formula  symmetry  theory  latent heat of melting from a potential corrected by density functional theory [kJ/mol]  relative volume change upon melting from a DFT-corrected interatomic potential [%]  Tm [K]
Zr3ZnN  Cmcm  PET-MAD corrected by r²SCAN, by thermodynamic integration  148.5  5.4  2063
CaTi2N3  Immm  PET-MAD corrected by r²SCAN, by thermodynamic integration  180.0  16.6  2539
ZrTi2N3  Immm  PET-MAD corrected by r²SCAN, by thermodynamic integration  314.4  20.6  3091
ZrMoN  P4/nmm  PET-MAD corrected by r²SCAN, by thermodynamic integration  202.8  14.3  3011
TlCu2Se2  I4/mmm  PET-MAD corrected by r²SCAN+rVV10, by thermodynamic integration  60.5  5.7  860